Simulation summary

crystal, symmetry, case, theory, result, expt.
cassiterite (SnO2), -, (001) in-plane biaxial strain of -1%, PBEsol+D3, lowest zone-center optical phonon frequency (negative if imaginary) -27.45 cm⁻¹, -
fluorite-type SrF2, -, -, DFT (PBEsol), lowest zone-center optical phonon frequency (negative if imaginary) 216.6 cm⁻¹, -
zincblende ZnSe, #216, (001) in-plane biaxial strain of +2.4%, DFT (PBEsol), lowest zone-center optical phonon frequency (negative if imaginary) 200.1 cm⁻¹; directionally averaged lattice thermal conductivity κ_L at 300 K 17.03 W/(m·K); lattice thermal conductivity κ_⊥ (normal to c) at 300 K 17.29 W/(m·K); lattice thermal conductivity in the c direction at 300 K 16.51 W/(m·K); direction-averaged lattice contribution to the thermal conductivity at 300 K with every element isotopically pure 17.93 W/(m·K), "unstrained ZnSe (cubic, F-43m): thermal conductivity 18 W/(m K) (single crystal); unstrained ZnSe (sphalerite, F-43m): thermal conductivity 19 W/(m K)"